Computed values

## Co3Ta (P63/mmc, #194)
GGA-PBEsol results
unit-cell volume (8 atoms): 92.23 Å³

## Th3P4-type Nd3Te4
vdW-DF2 results
unit-cell volume (28 atoms): 967.7 Å³
volume per atom: 34.56 Å³

## HgSbTe2 (P-6m2, #187)
SevenNet-0 (machine-learned potential) results
unit-cell volume: 151.7 Å³
number of atoms in the cell: 4

## Sc2Zr3Pt3 (P63/mcm)
r2SCAN meta-GGA results
unit-cell volume (16 atoms): 312.6 Å³

## Hf4C3O (R-3m)
HSE06 hybrid DFT results
unit-cell volume (hexagonal axes): 297.4 Å³
number of atoms in the cell: 24

## Ga4P3Bi (I-42m)
HSE06 hybrid DFT results
unit-cell volume (16 atoms): 363.2 Å³

## Mg6S3OSe2 (P1, #1)
HSE06 hybrid DFT results
unit-cell volume (12 atoms): 257.2 Å³

## cinnabar (HgS) (P3221)
PBEsol+D3(BJ) results
unit-cell volume (Z = 3): 119.8 Å³

## Pt4BaP6 (C2/c, #15)
r2SCAN meta-GGA results
unit-cell volume: 780.1 Å³
number of atoms in the cell: 44

## SnCu2Ca2 (C2/c, #15)
PET-OMAD-S (machine-learned potential) results
unit-cell volume: 423.7 Å³
number of formula units Z: 4

## BaZnGe (I41md)
r2SCAN meta-GGA results
unit-cell volume (Z = 4): 327.4 Å³

## Bi4Ga4CdO (R3m, #160)
HSE06 hybrid DFT results
unit-cell volume (hexagonal axes): 868.6 Å³
number of formula units Z: 3

## CdRbSbBr5Cl (P1, #1)
GGA-PBEsol results
unit-cell volume: 326.9 Å³
number of atoms in the cell: 9

## Sn2Si3Ge5 (R3m, #160)
r2SCAN meta-GGA results
unit-cell volume (hexagonal axes): 724.6 Å³
number of formula units Z: 3
volume per atom: 24.15 Å³

## rock-salt quicklime
GGA-PBE results
unit-cell volume: 114.4 Å³
number of formula units Z: 4

## SnPbAg2Cl6 (R3, #146)
r2SCAN+rVV10 results
unit-cell volume (hexagonal axes, Z = 3): 802.5 Å³
volume per atom: 26.75 Å³